Simulation summary

According to DFT-r2SCAN, hexagonal HfFeGe (P-62m) has a pressure derivative of the highest mode frequency of 3.1 cm-1/GPa, a mode Grüneisen parameter of the highest-frequency phonon of 1.71, a minimum mode Grüneisen parameter for frequencies at or above 50 cm-1 of 1.2 and an incompressibility of 145 GPa.

At the r²SCAN with HSE06 band edges level, a Ni substitutional on Zn in tetragonal Zn3BeS4 (I-42m) (site 2a at 0 0 0, in the growth that favours it most) shows a formation energy with the Fermi level at midgap of 0.40 eV.

At the r²SCAN+SOC level, conduction electrons in rhombohedral ZnGa4As4S (R3m) shows a Seebeck coefficient at 600 K and a carrier concentration of 1e+18 cm⁻³ of -279 μV/K, a Seebeck coefficient at 600 K and a carrier concentration of 1e+19 cm⁻³ of -140 μV/K and a Seebeck coefficient at 600 K and a carrier concentration of 1e+20 cm⁻³ of -109 μV/K.

According to r²SCAN+rVV10, the (110) surface of Sr3LaP3 (P213) (ending in P over SrLaP2, from the bulk band edges) has a surface ionization potential of 3.93 eV.

According to SevenNet-0 (machine-learned potential), orthorhombic AgCu3Al2 (Cmmm) has a mean atomic volume of 13.8 Å3/atom.

According to DFT-r2SCAN, MnNbRhSe4 (Cm) has a DOS at EF of 0.26 per eV per atom.

According to DFT-HSE06, monoclinic KLaP2S6 (P21/c) has a calculated band gap of 3.94 eV.

At the r²SCAN+SOC level, cubic Sc2CoCu (Fm-3m) shows a Co orbital moment for magnetization along the c axis of 0.049 μB and a cobalt orbital moment m_orb for S ∥ a of 0.047 μB.

According to r²SCAN+SOC, monoclinic Li2BaGeTeS3 (Cm) has a valence-band spin splitting of 12 meV, a valence-band spin-splitting strength αv of 0.21 eV Å, a conduction-band spin splitting Δc of 0.00 meV and a spin-splitting strength α in the conduction band of 0.14 eV Å.

According to DFT-r2SCAN, tetragonal TiCoNi2Al4 (P4/mmm) has a mean atomic volume of 12.7 Å3/atom.

At the r²SCAN shifted to the HSE06 gap level, Mg9Ge5 (R-3) shows a long-wavelength refractive index of 5.03, an electronic dielectric constant of 25.3, a real part of the complex refractive index at 589 nm of 5.52, an optical anisotropy Δn in the long-wavelength limit of 0.522, a refractive-index anisotropy at 589 nm of 0.161 and a lowest photon energy with direct absorption coefficient α_dir ≥ 1 μm⁻¹ of 0.90 eV.

At the DFT-r2SCAN level, tetragonal ZrNb2Al5 (I4/mmm) shows a bulk modulus B0 of 129 GPa.

According to DFT-PBEsol, tetragonal Ag2CdSe4 (I41/a) (at 8 GPa) has a lowest optical phonon frequency at Γ (imaginary shown as negative) of -46.25 cm⁻¹.

According to r²SCAN+U, Mo2P4O15 (P21/c) has a mh* along c of 16 m0.

According to DFT-r2SCAN, rhombohedral Rh3Zn3Sb (R-3m) has an interband imaginary permittivity ε″ at 3 eV of 7.5 and an interband imaginary permittivity ε″ at 5 eV of 6.9.

At the DFT-r2SCAN level, tetragonal Y5RhZn4 (P4/mmm) shows an interband imaginary permittivity ε″ at 3 eV of 12 and an interband imaginary permittivity ε″ at 5 eV of 6.9.